Simulation summary

NpNi2 in Fd-3m / r2SCAN / states at Fermi level with spin-orbit coupling: 0.50 per eV per atom
Ba2LaAu in P4mm / r2SCAN / states at Fermi level with spin-orbit coupling: 0.86 per eV per atom
Bi2F11Sr in Ibam, #72 / r2SCAN / states at Fermi level with spin-orbit coupling: 0.24 per eV per atom
Hf2CrAl3 in P63/mmc / r2SCAN / states at Fermi level with spin-orbit coupling: 0.43 per eV per atom / cohesive energy with spin-orbit coupling: 4.80 eV/atom
HfMg2Pd8 in C2/m, #12 / r2SCAN / states at Fermi level with spin-orbit coupling: 0.46 per eV per atom
Ga3Ir2Ru in Cmmm, #65 / r2SCAN / states at Fermi level with spin-orbit coupling: 0.19 per eV per atom
Bi2Zr in C2/m, #12 / r²SCAN+rVV10 / states at Fermi level with spin-orbit coupling: 0.28 per eV per atom
Ca2NbPt3Si4 in P-4m2, #115 / r2SCAN / states at Fermi level with spin-orbit coupling: 0.39 per eV per atom / cohesive energy with spin-orbit coupling: 5.34 eV/atom
AgAuPd2 in P4/mmm, #123 / r2SCAN / states at Fermi level with spin-orbit coupling: 0.52 per eV per atom
NbRuTaV in P4mm, #99 / r2SCAN / states at Fermi level with spin-orbit coupling: 0.48 per eV per atom / cohesive energy with spin-orbit coupling: 6.46 eV/atom
NiPt3Zn4 in I4/mmm, #139 / r2SCAN / states at Fermi level with spin-orbit coupling: 0.23 per eV per atom / cohesive energy with spin-orbit coupling: 3.75 eV/atom
YbFe2 in P63/mmc / r2SCAN / states at Fermi level with spin-orbit coupling: 1.71 per eV per atom